First-principles data

formula & space group & method & lowest optical phonon at the zone centre (negative if imaginary) [cm⁻¹] \\
\hline
trigonal Ti3TaGa2N2 & P3m1 & PBEsol & 82.96 \\